DFT results

formula, symmetry, case, method, remark, result
NbAlCo4, F-43m, 1 + 1 superlattice, PET-OMat-S (machine-learned potential), -, ΔH_f -0.24 eV/atom
BiBr₆Rb₂Tl, P2₁/c, -, r²SCAN+rVV10, -, principal component of the electric field gradient at the bismuth site 2.91 ×10²¹ V/m²; EFG asymmetry parameter η at the Bi site 0.70; magnitude of the Bi quadrupole coupling constant 29.7 MHz; highest pure quadrupole resonance frequency of bismuth 4.75 MHz
Co₂Fe₃, C2/m, +1.2% biaxial strain in the (001) plane, N12, -, V/N 11.1 Å3/atom
CdF₂, P4₂/mnm, "(110)-oriented surface, 10.8 Å film", BEEF-vdW, doubtful: it includes the strain energy of another functional's geometry, surface energy per unit area 0.47 J/m2